- P2 Pr1 S7 Tl1 (space group #14): r2SCAN+rVV10 mean Bader basin volume (Tl) 31.0 Å³, mean Bader basin volume (Pr) 19.5 Å³, mean Bader basin volume (P) 10.0 Å³, mean Bader basin volume (S) 28.3 Å³
- F6 Fr2 K1 Mn1 (space group #139): r2SCAN+U mean Bader basin volume (Fr) 36.9 Å³, mean Bader basin volume (K) 18.4 Å³, mean Bader basin volume (Mn) 7.5 Å³, mean Bader basin volume (F) 15.2 Å³
- Al2 Co2 Ir1 Mn2 Rh1 (space group #115): r²SCAN mean Bader basin volume (Mn) 10.0 Å³, mean Bader basin volume (Co) 13.5 Å³, mean Bader basin volume (Rh) 20.5 Å³, mean Bader basin volume (Ir) 23.1 Å³, mean Bader basin volume (Al) 5.3 Å³
- Ag1 Al1 Au6 (space group #123): r²SCAN mean Bader basin volume (Ag) 15.4 Å³, mean Bader basin volume (Au) 18.9 Å³, mean Bader basin volume (Al) 8.0 Å³
- C1 Sb2 Sc1 Y3 (space group #71): r²SCAN mean Bader basin volume (Y) 17.0 Å³, mean Bader basin volume (Sc) 11.9 Å³, mean Bader basin volume (C) 17.8 Å³, mean Bader basin volume (Sb) 44.1 Å³
- Al1 Ga2 In1 (space group #47): r²SCAN mean Bader basin volume (In) 23.8 Å³, mean Bader basin volume (Ga) 20.7 Å³, mean Bader basin volume (Al) 13.7 Å³
- Cr1 Ge1 Ti1 (space group #189): r²SCAN mean Bader basin volume (Ti) 11.2 Å³, mean Bader basin volume (Cr) 13.4 Å³, mean Bader basin volume (Ge) 20.6 Å³
- Co3 Ir1 Ni4 (space group #12): r²SCAN mean Bader basin volume (Co) 10.5 Å³, mean Bader basin volume (Ni) 10.7 Å³, mean Bader basin volume (Ir) 15.4 Å³
- C₁₀H₁₀O₄ (space group #2): r2SCAN+rVV10 mean Bader basin volume (C) 10.4 Å³, mean Bader basin volume (H) 4.7 Å³, mean Bader basin volume (O) 17.0 Å³
- Bi3 Ca2 Zn2 (space group #12): r2SCAN+rVV10 mean Bader basin volume (Ca) 15.3 Å³, mean Bader basin volume (Zn) 19.2 Å³, mean Bader basin volume (Bi) 41.5 Å³
- Br6 H2 W1 (space group #15): r2SCAN+U+rVV10 mean Bader basin volume (W) 14.6 Å³, mean Bader basin volume (H) 5.4 Å³, mean Bader basin volume (Br) 35.4 Å³
- Fe1 Ir2 La2 (space group #71): r²SCAN mean Bader basin volume (La) 21.5 Å³, mean Bader basin volume (Fe) 15.8 Å³, mean Bader basin volume (Ir) 25.3 Å³
- Mg6 Pd1 Zn5 (space group #10): r²SCAN mean Bader basin volume (Mg) 6.2 Å³, mean Bader basin volume (Pd) 31.6 Å³, mean Bader basin volume (Zn) 27.0 Å³
- Mo1 O6 Sr2 V1 (space group #47): r2SCAN+U mean Bader basin volume (Sr) 15.8 Å³, mean Bader basin volume (V) 7.1 Å³, mean Bader basin volume (Mo) 9.4 Å³, mean Bader basin volume (O) 12.4 Å³
- Ir2Zn3Sn2 (space group P63/mmc): r²SCAN mean Bader basin volume (Ir) 22.7 Å³, mean Bader basin volume (Zn) 13.0 Å³, mean Bader basin volume (Sn) 19.6 Å³
- Cu1 F2 Mo1 O3 (space group #11): r2SCAN+U mean Bader basin volume (Cu) 9.8 Å³, mean Bader basin volume (Mo) 8.8 Å³, mean Bader basin volume (O) 14.8 Å³, mean Bader basin volume (F) 12.9 Å³
- C1 Ge2 Mn2 Sc2 (space group #12): r²SCAN mean Bader basin volume (Sc) 11.0 Å³, mean Bader basin volume (Mn) 12.5 Å³, mean Bader basin volume (Ge) 22.6 Å³, mean Bader basin volume (C) 14.5 Å³
- Ag1 Ga1 In2 (space group #123): r²SCAN mean Bader basin volume (Ag) 20.2 Å³, mean Bader basin volume (In) 21.9 Å³, mean Bader basin volume (Ga) 20.8 Å³
- Rh3SnB (space group P4/mbm): r²SCAN mean Bader basin volume (Rh) 15.8 Å³, mean Bader basin volume (Sn) 15.8 Å³, mean Bader basin volume (B) 6.3 Å³
- C1 Te5 Zr4 (space group #12): r2SCAN+rVV10 mean Bader basin volume (Zr) 14.6 Å³, mean Bader basin volume (C) 17.4 Å³, mean Bader basin volume (Te) 34.6 Å³
- Cr2 Fr1 O8 Sc1 (space group #147): r2SCAN+U mean Bader basin volume (Fr) 39.3 Å³, mean Bader basin volume (Sc) 8.4 Å³, mean Bader basin volume (Cr) 7.3 Å³, mean Bader basin volume (O) 17.9 Å³
- As3 Se4 Te1 Y8 (space group #166): r2SCAN+rVV10 mean Bader basin volume (Y) 16.0 Å³, mean Bader basin volume (As) 33.2 Å³, mean Bader basin volume (Te) 37.5 Å³, mean Bader basin volume (Se) 32.4 Å³
- Hf1 Ni1 Sc2 (space group #63): r²SCAN mean Bader basin volume (Sc) 13.2 Å³, mean Bader basin volume (Hf) 28.1 Å³, mean Bader basin volume (Ni) 25.5 Å³
- Al (space group P-62m): r²SCAN mean Bader basin volume (Al) 16.2 Å³